Task: estimate the r²SCAN result for BaCo2AsP (I4mm).
Answer: ħω_p 3.99 eV, √⟨v_F²⟩ 4.82 ×10⁵ m/s, ρ·λ 15.7 ×10⁻¹⁶ Ω m², smallest intraband plasma frequency 2.39 eV, maximum plasma frequency 4.59 eV and resistivity scaling figure of merit ρλ for the best axis 11.9 ×10⁻¹⁶ Ω m²

Q: What does r²SCAN give for Al5MgY6 (No. 65)?
A: The ħω_p is 2.98 eV, the √⟨v_F²⟩ is 4.76 ×10⁵ m/s, the ρ·λ is 27.6 ×10⁻¹⁶ Ω m², the smallest intraband plasma frequency is 2.65 eV, the maximum plasma frequency is 3.17 eV and the resistivity scaling figure of merit ρλ for the best axis is 24.2 ×10⁻¹⁶ Ω m².

Task: estimate the r²SCAN result for PaAgS3 (No. 26).
Answer: ħω_p 0.23 eV, √⟨v_F²⟩ 1.32 ×10⁵ m/s, smallest intraband plasma frequency 0.15 eV and maximum plasma frequency 0.26 eV

Task: estimate the r²SCAN result for Co2Sc3Si7 (No. 65).
Answer: ħω_p 4.00 eV, √⟨v_F²⟩ 4.28 ×10⁵ m/s, ρ·λ 14.1 ×10⁻¹⁶ Ω m², smallest intraband plasma frequency 2.71 eV, maximum plasma frequency 4.54 eV and resistivity scaling figure of merit ρλ for the best axis 11.0 ×10⁻¹⁶ Ω m²

Task: estimate the r²SCAN result for Ti3VS6 (R-3).
Answer: ħω_p 1.80 eV, √⟨v_F²⟩ 2.26 ×10⁵ m/s, ρ·λ 36.6 ×10⁻¹⁶ Ω m², smallest intraband plasma frequency 0.95 eV, maximum plasma frequency 2.10 eV and resistivity scaling figure of merit ρλ for the best axis 27.6 ×10⁻¹⁶ Ω m²

Task: estimate the r²SCAN result for Zr3RuO (Cmcm).
Answer: ħω_p 2.97 eV, √⟨v_F²⟩ 3.44 ×10⁵ m/s, ρ·λ 20.4 ×10⁻¹⁶ Ω m², smallest intraband plasma frequency 2.74 eV, maximum plasma frequency 3.29 eV and resistivity scaling figure of merit ρλ for the best axis 18.0 ×10⁻¹⁶ Ω m²

Task: estimate the r²SCAN result for Sr2Pt2Ga (C2/c).
Answer: ħω_p 2.15 eV, √⟨v_F²⟩ 4.14 ×10⁵ m/s, ρ·λ 51.4 ×10⁻¹⁶ Ω m², smallest intraband plasma frequency 1.66 eV, maximum plasma frequency 2.76 eV and resistivity scaling figure of merit ρλ for the best axis 34.5 ×10⁻¹⁶ Ω m²

Task: estimate the r²SCAN result for CrCa2H6 (No. 225).
Answer: ħω_p 1.19 eV, √⟨v_F²⟩ 1.51 ×10⁵ m/s, ρ·λ 66.6 ×10⁻¹⁶ Ω m² and degree of transport spin polarisation -100 %

Q: What does r²SCAN give for HfZr3As2P2 (P3m1)?
A: The ħω_p is 3.00 eV, the √⟨v_F²⟩ is 5.07 ×10⁵ m/s, the ρ·λ is 30.1 ×10⁻¹⁶ Ω m², the smallest intraband plasma frequency is 2.32 eV, the maximum plasma frequency is 3.29 eV and the resistivity scaling figure of merit ρλ for the best axis is 25.9 ×10⁻¹⁶ Ω m².

Q: What does r²SCAN give for Ru5W (No. 38)?
A: The ħω_p is 6.20 eV, the √⟨v_F²⟩ is 4.87 ×10⁵ m/s, the ρ·λ is 6.79 ×10⁻¹⁶ Ω m², the smallest intraband plasma frequency is 4.98 eV, the maximum plasma frequency is 7.14 eV and the resistivity scaling figure of merit ρλ for the best axis is 5.11 ×10⁻¹⁶ Ω m².

Q: What does r²SCAN give for AlIn2Pd4La (No. 166)?
A: The ħω_p is 5.20 eV, the √⟨v_F²⟩ is 6.38 ×10⁵ m/s, the ρ·λ is 12.4 ×10⁻¹⁶ Ω m², the smallest intraband plasma frequency is 3.68 eV, the maximum plasma frequency is 5.81 eV and the resistivity scaling figure of merit ρλ for the best axis is 9.86 ×10⁻¹⁶ Ω m².

Task: estimate the r²SCAN result for Zn2SrBaGe2 (No. 164).
Answer: ħω_p 1.73 eV, √⟨v_F²⟩ 4.12 ×10⁵ m/s, ρ·λ 76.7 ×10⁻¹⁶ Ω m², smallest intraband plasma frequency 0.90 eV, maximum plasma frequency 2.02 eV and resistivity scaling figure of merit ρλ for the best axis 59.4 ×10⁻¹⁶ Ω m²

Q: What does r²SCAN give for Ga2ZrHf2 (No. 127)?
A: The ħω_p is 2.55 eV, the √⟨v_F²⟩ is 2.70 ×10⁵ m/s, the ρ·λ is 21.8 ×10⁻¹⁶ Ω m², the smallest intraband plasma frequency is 2.20 eV, the maximum plasma frequency is 2.71 eV and the resistivity scaling figure of merit ρλ for the best axis is 19.4 ×10⁻¹⁶ Ω m².

Q: What does r2SCAN+rVV10 give for Sn4USe7 (No. 8)?
A: The ħω_p is 1.12 eV, the √⟨v_F²⟩ is 2.06 ×10⁵ m/s, the ρ·λ is 90.5 ×10⁻¹⁶ Ω m², the smallest intraband plasma frequency is 0.35 eV, the maximum plasma frequency is 1.62 eV and the resistivity scaling figure of merit ρλ for the best axis is 50.9 ×10⁻¹⁶ Ω m².

Q: What does r²SCAN give for Nb9Te2S3 (No. 11)?
A: The ħω_p is 1.89 eV, the √⟨v_F²⟩ is 2.36 ×10⁵ m/s, the ρ·λ is 34.6 ×10⁻¹⁶ Ω m², the smallest intraband plasma frequency is 1.44 eV, the maximum plasma frequency is 2.18 eV and the resistivity scaling figure of merit ρλ for the best axis is 26.7 ×10⁻¹⁶ Ω m².

Q: What does r²SCAN give for Ag9Au2Sn (P4/mmm)?
A: The ħω_p is 6.92 eV, the √⟨v_F²⟩ is 10.8 ×10⁵ m/s, the ρ·λ is 11.7 ×10⁻¹⁶ Ω m², the smallest intraband plasma frequency is 6.65 eV, the maximum plasma frequency is 7.05 eV and the resistivity scaling figure of merit ρλ for the best axis is 11.0 ×10⁻¹⁶ Ω m².

Task: estimate the r²SCAN result for RhNiLa2 (No. 11).
Answer: ħω_p 4.22 eV, √⟨v_F²⟩ 5.25 ×10⁵ m/s, ρ·λ 15.1 ×10⁻¹⁶ Ω m², smallest intraband plasma frequency 3.36 eV, maximum plasma frequency 4.65 eV and resistivity scaling figure of merit ρλ for the best axis 12.7 ×10⁻¹⁶ Ω m²

Q: What does r²SCAN give for Au5AgSi (No. 123)?
A: The ħω_p is 7.36 eV, the √⟨v_F²⟩ is 10.8 ×10⁵ m/s, the ρ·λ is 10.3 ×10⁻¹⁶ Ω m², the smallest intraband plasma frequency is 7.05 eV, the maximum plasma frequency is 7.51 eV and the resistivity scaling figure of merit ρλ for the best axis is 9.68 ×10⁻¹⁶ Ω m².

Task: estimate the r²SCAN result for NiMgCa6 (No. 166).
Answer: ħω_p 3.00 eV, √⟨v_F²⟩ 4.53 ×10⁵ m/s, ρ·λ 26.3 ×10⁻¹⁶ Ω m², smallest intraband plasma frequency 2.87 eV, maximum plasma frequency 3.26 eV and resistivity scaling figure of merit ρλ for the best axis 23.0 ×10⁻¹⁶ Ω m²

Q: What does r²SCAN give for ZnNi2La2 (No. 71)?
A: The ħω_p is 3.40 eV, the √⟨v_F²⟩ is 3.37 ×10⁵ m/s, the ρ·λ is 16.1 ×10⁻¹⁶ Ω m², the smallest intraband plasma frequency is 2.66 eV, the maximum plasma frequency is 3.98 eV and the resistivity scaling figure of merit ρλ for the best axis is 12.7 ×10⁻¹⁶ Ω m².

Task: estimate the r²SCAN result for Zn4Au2Sr (No. 136).
Answer: ħω_p 5.39 eV, √⟨v_F²⟩ 8.22 ×10⁵ m/s, ρ·λ 14.8 ×10⁻¹⁶ Ω m², smallest intraband plasma frequency 5.22 eV, maximum plasma frequency 5.73 eV and resistivity scaling figure of merit ρλ for the best axis 14.1 ×10⁻¹⁶ Ω m²

Q: What does r²SCAN give for Au2AgSn (Pmmn)?
A: The ħω_p is 5.97 eV, the √⟨v_F²⟩ is 9.99 ×10⁵ m/s, the ρ·λ is 14.6 ×10⁻¹⁶ Ω m², the smallest intraband plasma frequency is 5.54 eV, the maximum plasma frequency is 6.29 eV and the resistivity scaling figure of merit ρλ for the best axis is 13.8 ×10⁻¹⁶ Ω m².

Q: What does r²SCAN give for MoPd3Pt4 (I4/mmm)?
A: The ħω_p is 4.34 eV, the √⟨v_F²⟩ is 3.57 ×10⁵ m/s, the ρ·λ is 10.4 ×10⁻¹⁶ Ω m², the smallest intraband plasma frequency is 3.62 eV, the maximum plasma frequency is 4.66 eV and the resistivity scaling figure of merit ρλ for the best axis is 9.21 ×10⁻¹⁶ Ω m².

Q: What does r²SCAN give for YHfTiIr2 (I-4m2)?
A: The ħω_p is 3.00 eV, the √⟨v_F²⟩ is 2.86 ×10⁵ m/s, the ρ·λ is 16.7 ×10⁻¹⁶ Ω m², the smallest intraband plasma frequency is 2.97 eV, the maximum plasma frequency is 3.06 eV and the resistivity scaling figure of merit ρλ for the best axis is 16.6 ×10⁻¹⁶ Ω m².

Q: What does r²SCAN give for ScZrCo2 (P4/mmm)?
A: The ħω_p is 4.98 eV, the √⟨v_F²⟩ is 6.10 ×10⁵ m/s, the ρ·λ is 12.3 ×10⁻¹⁶ Ω m², the smallest intraband plasma frequency is 4.93 eV, the maximum plasma frequency is 5.00 eV and the resistivity scaling figure of merit ρλ for the best axis is 12.1 ×10⁻¹⁶ Ω m².

Task: estimate the r²SCAN result for AgCuSc2 (No. 123).
Answer: ħω_p 4.92 eV, √⟨v_F²⟩ 5.12 ×10⁵ m/s, ρ·λ 10.8 ×10⁻¹⁶ Ω m², smallest intraband plasma frequency 4.86 eV, maximum plasma frequency 5.03 eV and resistivity scaling figure of merit ρλ for the best axis 10.7 ×10⁻¹⁶ Ω m²

Q: What does r²SCAN give for InZn2Ti5 (No. 139)?
A: The ħω_p is 2.83 eV, the √⟨v_F²⟩ is 2.99 ×10⁵ m/s, the ρ·λ is 19.9 ×10⁻¹⁶ Ω m², the smallest intraband plasma frequency is 1.37 eV, the maximum plasma frequency is 3.33 eV and the resistivity scaling figure of merit ρλ for the best axis is 14.8 ×10⁻¹⁶ Ω m².

Q: What does r²SCAN give for PtRu3Y4 (No. 47)?
A: The ħω_p is 5.54 eV, the √⟨v_F²⟩ is 7.02 ×10⁵ m/s, the ρ·λ is 11.6 ×10⁻¹⁶ Ω m², the smallest intraband plasma frequency is 5.04 eV, the maximum plasma frequency is 6.00 eV and the resistivity scaling figure of merit ρλ for the best axis is 9.94 ×10⁻¹⁶ Ω m².

Task: estimate the r²SCAN result for Pd5Si (No. 12).
Answer: ħω_p 4.11 eV, √⟨v_F²⟩ 4.44 ×10⁵ m/s, ρ·λ 13.7 ×10⁻¹⁶ Ω m², smallest intraband plasma frequency 3.82 eV, maximum plasma frequency 4.39 eV and resistivity scaling figure of merit ρλ for the best axis 12.3 ×10⁻¹⁶ Ω m²

Task: estimate the r2SCAN+rVV10 result for Rb2AgCrSe4 (Fddd).
Answer: ħω_p 1.00 eV, √⟨v_F²⟩ 1.58 ×10⁵ m/s, ρ·λ 82.1 ×10⁻¹⁶ Ω m², smallest intraband plasma frequency 0.28 eV, maximum plasma frequency 1.44 eV and resistivity scaling figure of merit ρλ for the best axis 39.9 ×10⁻¹⁶ Ω m²

Q: What does r²SCAN give for ZnRh2Ti (No. 123)?
A: The ħω_p is 2.41 eV, the √⟨v_F²⟩ is 3.66 ×10⁵ m/s, the ρ·λ is 37.3 ×10⁻¹⁶ Ω m², the smallest intraband plasma frequency is 1.20 eV, the maximum plasma frequency is 2.83 eV and the resistivity scaling figure of merit ρλ for the best axis is 28.2 ×10⁻¹⁶ Ω m².

Q: What does r2SCAN+U give for Ni3CuO6 (No. 65)?
A: The ħω_p is 1.61 eV, the √⟨v_F²⟩ is 2.82 ×10⁵ m/s, the ρ·λ is 58.5 ×10⁻¹⁶ Ω m², the smallest intraband plasma frequency is 0.55 eV, the maximum plasma frequency is 2.02 eV and the resistivity scaling figure of merit ρλ for the best axis is 36.8 ×10⁻¹⁶ Ω m².